Calculated properties

r²SCAN+rVV10 gives Br2 Mg1 [No. 72] (NM calculation) a formation enthalpy of -1.59 eV per atom. Experiment gives Br2 Mg1 (P-3m1) a formation enthalpy of -524 kJ/mol (298 K). r²SCAN+rVV10 predicts that C4 F4 Sc5 V1 [No. 156] has a formation enthalpy of -2.10 eV per atom. HSE06 gives Cl6 Cu2 Sn1 [No. 148] a formation enthalpy of -0.85 eV per atom. r²SCAN predicts that Co3 Ge2 Li1 [No. 191] has a formation enthalpy of 0.06 eV per atom.